Calculated properties

Formula & Space group & Case & experimental value & Functional & Remark & Result \\
\hline
Fr$_2$Zn$_2$Se$_3$ & C2/m & - & - & r2SCAN+rVV10 & - & avg. Bader vol. (Fr) 41.3 Å3; avg. Bader vol. (Zn) 14.7 Å3; avg. Bader vol. (Se) 35.1 Å3 \\
bixbyite indium oxide & - & zinc-aluminum pair (Zn$_\text{In}$–Al$_\text{In}$) & - & HSE & the host may rearrange around Al_In–Zn_In(+1) & transition level ε(+/0) measured from the VBM 0.65 eV; transition level ε(+/0) measured down from the CBM 1.96 eV \\
RbAsO$_2$ (rubidium metaarsenite) & Pbcm & positive charge carriers (holes) & - & r2SCAN with spin–orbit coupling & The holes are so heavy that they may hop rather than move in bands, which the calculation assumes & thermopower at 600 K for a doping level of 1e+18 cm⁻³ 823 uV/K; thermopower at 600 K for a doping level of 1e+19 cm⁻³ 625 uV/K; thermopower at 600 K for a doping level of 1e+20 cm⁻³ 426 uV/K; thermopower at 600 K for a doping level of 1e+21 cm⁻³ 230 uV/K \\
KSi2P3 & C2/c & P on Si's site, site 8f at 0.22 0.44 0.63, in the growth that favours it most & - & r2SCAN with HSE06 band edges & - & E$_f$(q = +1, E$_F$ = E$_{VBM}$) -0.56 eV; E$_f$(q = 0, E$_F$ = E$_{VBM}$) 1.04 eV \\
Bi14MoO24 & P1 & - & - & evGW0 from r2SCAN & - & minimum direct band gap (evGW0) 4.29 eV \\
hcp europium & P6$_3$/mmc & - & - & r²SCAN & - & daylight transmission at 10 nm thickness 36 %; hyperbolic window width 0.00 eV; interband ε$_2$ averaged over 800–2500 nm 22 \\
Ba$_3$V$_2$O$_7$ & I4/mmm & - & - & r2SCAN+U & - & hole eff. mass (ab plane) 2.0 m0 \\
zinc-blende ZnS & F-43m & - & piezoelectric coefficient d14 = 3.18 pC/N (cubic, single crystal, 298 K) & r²SCAN & signs depend on the cell's orientation & piezoelectric strain coefficient d$_{14}$ 2.5 pC/N \\
BaLaGa3O7 & Cmm2 & at 300 K & - & r²SCAN & - & cubic anharmonicity of the forces at classical thermal amplitudes as a percentage of the harmonic term 17; 4ph percentage of the scattering rate of heat-carrying modes 16; percentage contribution of tunneling to thermal conductivity 28 \\
trigonal TiSe$_2$(0001) deposited on cubic LaPd$_3$(111) & - & - & - & r2SCAN+rVV10 & - & work of separation 1.61 J/m2; minimum distance across the interface d$_{min}$ 2.66 Å; work function difference (TiSe$_2$ minus LaPd$_3$) 1.71 eV \\
Ti$_2$Ni$_2$IrPtAl$_2$ & P$\bar{4}$m2 & - & - & r²SCAN & - & logarithmic volume derivative of the magnetic moment 1.85 \\
Na$_3$Sc$_2$PuSe$_6$ & C2/m & - & - & r²SCAN & - & energy separation between the spin-up and spin-down valence band maxima 0.89 eV; onset of opposite-spin states above the bottom of the conduction band 0.37 eV \\
RbSmO$_2$ & R$\bar{3}$m & +1.5% strain along the [0001] axis, no transverse cell relaxation & - & GGA-PBEsol & - & magnetic moment 1.25 μB/atom \\
AlBP$_2$ & Pmn2$_1$ & +2.25% uniaxial deformation along [100] & - & PET-OMat-S (machine-learned potential) & - & strain energy 4.464 meV/atom; uniaxial stress (+ tensile, − compressive) 3.956 GPa \\
Ti6PdSe2 & P-62m & - & - & r²SCAN & - & formation energy per atom -0.69 eV atom⁻¹ \\
C$_{13}$H$_{12}$N$_4$O$_2$ & P$\bar{1}$ & - & - & r2SCAN+rVV10 & - & distance to the convex hull 241 meV/atom; cohesive energy 5.05 eV atom⁻¹; mass density 1.50 g/cm³ \\
MoCrCo & Imma & - & - & r²SCAN & - & 4d-projected electron count per Mo site in the occupied bands 5.3; E$_F$-referenced center of mass of the occupied Mo 4d partial DOS -2.56 eV; 3d-projected electron count per Cr site in the occupied bands 5.2; E$_F$-referenced center of mass of the occupied Cr 3d partial DOS -2.37 eV; 3d-projected electron count per Co site in the occupied bands 7.7; E$_F$-referenced center of mass of the occupied Co 3d partial DOS -2.75 eV \\
C$_{16}$H$_{12}$CoN$_8$ & P$\bar{1}$ & - & - & r2SCAN+rVV10 & - & nearest-neighbour bond length d(N–H) 1.02 Å; nearest-neighbour bond length d(C–H) 1.08 Å; nearest-neighbour bond length d(C–N) 1.17 Å; NN C–C separation 1.38 Å; nearest-neighbour bond length d(Co–N) 2.06 Å \\
VMnCoRu & F$\bar{4}$3m & - & - & r²SCAN & - & average V Bader charge 1.10 e; average Mn Bader charge 0.54 e; average Co Bader charge -0.46 e; average Ru Bader charge -1.17 e \\
BaCa$_2$LaCu & P4/mmm & - & - & r²SCAN & - & interband imaginary permittivity ε″ at 0.5 eV 46; interband imaginary permittivity ε″ at 0.75 eV 35; interband imaginary permittivity ε″ at 1 eV 30; interband imaginary permittivity ε″ at 1.25 eV 25; interband imaginary permittivity ε″ at 1.5 eV 18; interband imaginary permittivity ε″ at 2 eV 11 \\
NpO$_2$Cl$_2$ & Pnma & - & - & r2SCAN+U & - & magnetic moment 0.00 μB/atom \\
Ta7Se12 & C2/m & - & - & r2SCAN+D3(BJ) & - & average interlayer spacing 12.95 Å \\
Mg2PtGe & P21/m & - & - & r²SCAN & - & DOS at the Fermi level (SOC included) 0.38 per eV per atom \\
BiTa$_2$O$_6$F & Imma & - & - & r²SCAN & has imaginary modes; without LO-TO splitting & highest phonon wavenumber at q = 0 (without LO–TO splitting) 909 1/cm \\